Within r2SCAN, SrZn2WN4 (space group I-42m) (at 300 kelvin) is found to have a median free path ℓ of the phonons that carry heat of 42 nm, a median group velocity of heat-carrying phonons of 2.7 km s⁻¹ and a median lifetime of heat-carrying phonons of 13 ps.
Within r2SCAN, magnesium selenate (MgSeO4) (space group Cmce) (at 300 kelvin) is found to have a median free path ℓ of the phonons that carry heat of 7.1 nm, a median group velocity of heat-carrying phonons of 3.0 km s⁻¹ and a median lifetime of heat-carrying phonons of 2.3 ps.
Within r2SCAN, zircon-type samarium arsenate (at 600 kelvin) is found to have a median free path ℓ of the phonons that carry heat of 20 nm, a median group velocity of heat-carrying phonons of 3.1 km s⁻¹ and a median lifetime of heat-carrying phonons of 6.2 ps.
Within r2SCAN+rVV10, Sb2Si3O9 (space group P6_3/m) (at 300 kelvin) is found to have a median free path ℓ of the phonons that carry heat of 40 nm, a median group velocity of heat-carrying phonons of 2.7 km s⁻¹ and a median lifetime of heat-carrying phonons of 11 ps.
Ti3GeO8 (space group C222) (at 600 kelvin) was studied in r2SCAN, where its median free path ℓ of the phonons that carry heat equals 16 nm, its median group velocity of heat-carrying phonons equals 3.8 km s⁻¹ and its median lifetime of heat-carrying phonons equals 3.2 ps.
Within r2SCAN, Mg2SnSiP4 (space group I-4) (at 300 K) is found to have a median free path ℓ of the phonons that carry heat of 220 nm, a median group velocity of heat-carrying phonons of 3.1 km s⁻¹ and a median lifetime of heat-carrying phonons of 64 ps.
barium pyroborate (Ba2B2O5) (space group P2_1/c) (at 300 kelvin) was studied in r2SCAN, where its median free path ℓ of the phonons that carry heat equals 25 nm, its median group velocity of heat-carrying phonons equals 2.2 km s⁻¹ and its median lifetime of heat-carrying phonons equals 10 ps.
K4CdP2 (space group R-3m) (at 300 K) was studied in r2SCAN+rVV10, where its median free path ℓ of the phonons that carry heat equals 25 nm, its median group velocity of heat-carrying phonons equals 2.0 km s⁻¹ and its median lifetime of heat-carrying phonons equals 10 ps.
Y3ScS6 (space group R-3) (at 300 K) was studied in r2SCAN, where its median free path ℓ of the phonons that carry heat equals 96 nm, its median group velocity of heat-carrying phonons equals 2.7 km s⁻¹ and its median lifetime of heat-carrying phonons equals 28 ps.
Ba3SrSb2O9 (space group P-1) (at 300 kelvin) was studied in r2SCAN, where its median free path ℓ of the phonons that carry heat equals 1.6 nm, its median group velocity of heat-carrying phonons equals 1.6 km s⁻¹ and its median lifetime of heat-carrying phonons equals 1.5 ps.
ScSiSe3 (space group R-3) (at 600 K) was studied in r2SCAN+rVV10, where its median free path ℓ of the phonons that carry heat equals 36 nm, its median group velocity of heat-carrying phonons equals 2.6 km s⁻¹ and its median lifetime of heat-carrying phonons equals 11 ps.
scheelite-type BaMoO4 (space group I41/a) (at 600 K) was studied in r2SCAN, where its median free path ℓ of the phonons that carry heat equals 6.9 nm, its median group velocity of heat-carrying phonons equals 2.2 km s⁻¹ and its median lifetime of heat-carrying phonons equals 2.7 ps.
Within r2SCAN, TmWO4Cl (space group P-1) (at 600 K) is found to have a median free path ℓ of the phonons that carry heat of 9.3 nm, a median group velocity of heat-carrying phonons of 2.2 km s⁻¹ and a median lifetime of heat-carrying phonons of 3.8 ps.
Within r2SCAN, MgCdSi2As4 (space group I-4) (at 300 K) is found to have a median free path ℓ of the phonons that carry heat of 270 nm, a median group velocity of heat-carrying phonons of 2.5 km s⁻¹ and a median lifetime of heat-carrying phonons of 87 ps.
Within r2SCAN, indium antimonate (InSbO4) (space group P2_1/c) (at 300 kelvin) is found to have a median free path ℓ of the phonons that carry heat of 64 nm, a median group velocity of heat-carrying phonons of 3.4 km s⁻¹ and a median lifetime of heat-carrying phonons of 18 ps.
Ba3Sb2S7 (space group C2/c) (at 300 kelvin) was studied in r2SCAN+rVV10, where its median free path ℓ of the phonons that carry heat equals 40 nm, its median group velocity of heat-carrying phonons equals 1.8 km s⁻¹ and its median lifetime of heat-carrying phonons equals 16 ps.
Within r2SCAN, thiospinel Co2MnS4 (at 300 kelvin) is found to have a median free path ℓ of the phonons that carry heat of 120 nm, a median group velocity of heat-carrying phonons of 3.2 km s⁻¹ and a median lifetime of heat-carrying phonons of 34 ps.
Within r2SCAN, Zr2FePtSb2 (space group I-42d) (at 600 kelvin) is found to have a median free path ℓ of the phonons that carry heat of 27 nm, a median group velocity of heat-carrying phonons of 2.5 km s⁻¹ and a median lifetime of heat-carrying phonons of 10 ps.
Within r2SCAN, TiP2S6 (space group Fdd2) (at 600 K) is found to have a median free path ℓ of the phonons that carry heat of 14 nm, a median group velocity of heat-carrying phonons of 2.1 km s⁻¹ and a median lifetime of heat-carrying phonons of 6.9 ps.
NiFeO(PO4) (space group Pnma) (at 600 K) was studied in r2SCAN+U, where its median free path ℓ of the phonons that carry heat equals 15 nm, its median group velocity of heat-carrying phonons equals 3.4 km s⁻¹ and its median lifetime of heat-carrying phonons equals 3.8 ps.
AlSiP (space group R3m) (at 600 K) was studied in r2SCAN, where its median free path ℓ of the phonons that carry heat equals 75 nm, its median group velocity of heat-carrying phonons equals 4.4 km s⁻¹ and its median lifetime of heat-carrying phonons equals 18 ps.
Sr2NiSbO6 (space group I4/m) (at 300 K) was studied in r2SCAN+U, where its median free path ℓ of the phonons that carry heat equals 13 nm, its median group velocity of heat-carrying phonons equals 2.8 km s⁻¹ and its median lifetime of heat-carrying phonons equals 4.3 ps.
Ba3YPtRuO9 (space group C2/m) (at 600 kelvin) was studied in r2SCAN, where its median free path ℓ of the phonons that carry heat equals 5.9 nm, its median group velocity of heat-carrying phonons equals 2.4 km s⁻¹ and its median lifetime of heat-carrying phonons equals 2.7 ps.
Ga2Se2S (space group I41md) (at 600 K) was studied in r2SCAN+rVV10, where its median free path ℓ of the phonons that carry heat equals 22 nm, its median group velocity of heat-carrying phonons equals 2.0 km s⁻¹ and its median lifetime of heat-carrying phonons equals 9.2 ps.
Within r2SCAN+rVV10, TmAgTe2 (space group P-421m) (at 300 K) is found to have a median free path ℓ of the phonons that carry heat of 34 nm, a median group velocity of heat-carrying phonons of 1.6 km s⁻¹ and a median lifetime of heat-carrying phonons of 20 ps.
InGa2F9 (space group P321) (at 600 kelvin) was studied in r2SCAN, where its median free path ℓ of the phonons that carry heat equals 6.6 nm, its median group velocity of heat-carrying phonons equals 2.6 km s⁻¹ and its median lifetime of heat-carrying phonons equals 2.4 ps.
thallium gallium telluride (TlGaTe2) (space group I4/mcm) (at 300 kelvin) was studied in r2SCAN+rVV10, where its median free path ℓ of the phonons that carry heat equals 4.2 nm, its median group velocity of heat-carrying phonons equals 1.3 km s⁻¹ and its median lifetime of heat-carrying phonons equals 3.5 ps.
InGeTe3 (space group R-3) (at 600 K) was studied in r2SCAN+rVV10, where its median free path ℓ of the phonons that carry heat equals 17 nm, its median group velocity of heat-carrying phonons equals 1.7 km s⁻¹ and its median lifetime of heat-carrying phonons equals 8.0 ps.
LuCu2O4 (space group C2/c) (at 300 kelvin) was studied in r2SCAN, where its median free path ℓ of the phonons that carry heat equals 100 nm, its median group velocity of heat-carrying phonons equals 2.9 km s⁻¹ and its median lifetime of heat-carrying phonons equals 29 ps.
Within r2SCAN+U, FeAl(BO3)2 (space group R-3) (at 300 K) is found to have a median free path ℓ of the phonons that carry heat of 46 nm, a median group velocity of heat-carrying phonons of 5.0 km s⁻¹ and a median lifetime of heat-carrying phonons of 7.8 ps.
Within r2SCAN, alpha-niobium oxyphosphate (at 300 kelvin) is found to have a median free path ℓ of the phonons that carry heat of 26 nm, a median group velocity of heat-carrying phonons of 3.5 km s⁻¹ and a median lifetime of heat-carrying phonons of 7.6 ps.
AgGaSeS (space group Cc) (at 300 kelvin) was studied in r2SCAN, where its median free path ℓ of the phonons that carry heat equals 6.3 nm, its median group velocity of heat-carrying phonons equals 1.5 km s⁻¹ and its median lifetime of heat-carrying phonons equals 4.7 ps.